Simulation summary

| Formula | Symmetry | Case | Theory | Median heat-carrier speed in the most thermally conductive direction [km s⁻¹] | Median relaxation time τ of the heat carriers in the direction of maximum thermal conductivity [ps] |
|---|---|---|---|---|---|
| HgCu$_{3}$Ca$_{2}$Ba$_{2}$O$_{8}$ | #123 | at T = 300 K | DFT-r2SCAN | 2.1 | 2.4 |
| orthorhombic SiAs$_{2}$ | - | at T = 300 K | r2SCAN+rVV10 | 2.0 | 34 |